Simulation summary

tetragonal Mn3AgAsTe2 (space group P4/nmm) by r2SCAN+rVV10 → volume of the conventional unit cell 341.9 Å³, number of atoms in the cell 14
cubic Mg3SbN (space group Pm-3m) by r2SCAN → volume of the conventional unit cell 81.70 Å³, number of formula units Z 1
hexagonal Ti3S4 (space group P6_3/m) by PBEsol → volume of the conventional unit cell 254.8 Å³, number of atoms in the cell 14
PtPdZn4 (space group C2/m) by PET-OMat-S (machine-learned potential) → volume of the conventional unit cell 175.0 Å³, number of formula units Z 2, volume per atom 14.58 Å³
fluorite-type SrCl2 by r2SCAN+rVV10 → volume of the conventional unit cell (12 atoms) 335.6 Å³, volume per atom 27.97 Å³
monoclinic Ba4AgBi (space group C2/c) by r2SCAN → volume of the conventional unit cell (24 atoms) 1144 Å³
monoclinic YSc2Al3N6 (space group Cm) by MACE-MPA-0 (machine-learned potential) → volume of the conventional unit cell 316.4 Å³, number of formula units Z 2, volume per atom 13.18 Å³
rhombohedral B3AsO6 (space group R3) by r2SCAN+rVV10 → volume of the conventional unit cell (hexagonal axes) 333.6 Å³, number of formula units Z 3, volume per atom 11.12 Å³
hexagonal Zr4AlN2 (space group P6_3/mmc) by r2SCAN → volume of the conventional unit cell (Z = 2) 229.7 Å³
orthorhombic Ga2AlP3 (space group Imm2) by r2SCAN+D3(BJ) → volume of the conventional unit cell (Z = 2) 241.2 Å³, volume per atom 20.10 Å³
hexagonal Re2B3 (space group P6_3/mmc) by r2SCAN → volume of the conventional unit cell 96.70 Å³, number of formula units Z 2
cubic BaF2 (space group Fm-3m) by rSCAN → volume of the conventional unit cell 238.3 Å³, number of formula units Z 4, volume per atom 19.85 Å³
RuSn8 (space group P-62m) by HSE06 → volume of the conventional unit cell 227.4 Å³, number of formula units Z 1
tetragonal FeSi5 (space group I4/mcm) by r2SCAN → volume of the conventional unit cell 310.1 Å³, number of formula units Z 4
orthorhombic CdHg2Zn2Te5 (space group Imm2) by PBE → volume of the conventional unit cell 674.6 Å³, number of atoms in the cell 20, volume per atom 33.73 Å³
TiPdIn (space group P63/mmc) by PBEsol → volume of the conventional unit cell 101.0 Å³, number of formula units Z 2